Calculated properties

Pm-3m BaSnO3(100) on P63mc CdS(10-10) by r2SCAN+rVV10 => interface separation energy 0.87 J m⁻², shortest distance across the interface 2.25 Å, interfacial dipole energy -1.35 eV
cubic Laves phase NaPt2 by r²SCAN => ΔEf -0.43 eV/atom